Computed values

When h-YMnO3 (P63cm) is calculated with HSE06, the lattice constant a is 6.125 Å and the lattice constant c is 11.385 Å. As measured, it has a = 6.125, c = 11.41 Å (hexagonal, LuMnO3 type, 298 K, cooled from 1100 °C, X-ray diffraction). We ran HSE06 on As substituting for Ta (site 2 of 2) in BiTaO4 (P-1) (25% As) and found that its lattice constant a is 5.552 Å, its cell length b is 7.606 Å, its lattice constant c is 7.667 Å, its average distance from the dopant site to its 6 nearest neighbors is 1.848 Å and its volumetric strain based on volume per atom is -4.252 %. When an yttrium-for-tantalum substitution (Y_Ta) (site 1 of 2) in Ta2WMoS8 (P3m1) (1 of 6 replaced) is calculated with r2SCAN+rVV10, the lattice constant a is 3.291 Å, the lattice constant c is 24.69 Å, the average distance from the dopant site to its 6 nearest neighbors is 2.635 Å and the volumetric strain based on volume per atom is 2.602 %. When Tl2CeP2S7 (P21/c) is calculated with r2SCANh, the lattice constant a is 9.564 Å, the cell length b is 6.766 Å, the lattice constant c is 20.692 Å and the interaxial angle β is 108.96 degrees.